Simulation summary

crystal; space group; theory; result
CsHSO4·H2O; #4; r2SCAN+rVV10; "volume of the unit cell (20 atoms) 257.0 Å³; volume per atom 12.85 Å³"
RuPdAl2; #51; r²SCAN; "volume of the unit cell (Z = 2) 109.0 Å³; volume per atom 13.62 Å³"
EuAgBi; #186; PBEsol; volume of the unit cell (6 atoms) 158.2 Å³
Sn3SiO8; P2/m; MACE-MPA-0 (machine-learned potential); "volume of the unit cell 136.6 Å³; number of atoms in the cell 12; volume per atom 11.38 Å³"
Ag2Rh5; #139; r2SCAN+rVV10; volume of the unit cell (14 atoms) 202.9 Å³
SrLa2HfO6; #146; PBEsol; "volume of the unit cell (hexagonal axes, 30 atoms) 467.7 Å³; volume per atom 15.59 Å³"
TaAl; #123; PBEsol; volume of the unit cell (2 atoms) 32.77 Å³
Cu2HgSnS4; #82; PET-OMat-S (machine-learned potential); "volume of the unit cell (16 atoms) 350.0 Å³; volume per atom 21.88 Å³"
LaLuS3; #12; MACE-MPA-0 (machine-learned potential); "volume of the unit cell 495.2 Å³; number of atoms in the cell 20"
Ti2Ga; #194; RPBE; "volume of the unit cell 99.96 Å³; number of formula units Z 2"
α-quartz GeO2; P3121; SevenNet-l3i5+D3(BJ) (machine-learned potential); volume of the unit cell (9 atoms) 123.9 Å³
PdBi; #63; PBE; "volume of the unit cell 176.0 Å³; number of formula units Z 4"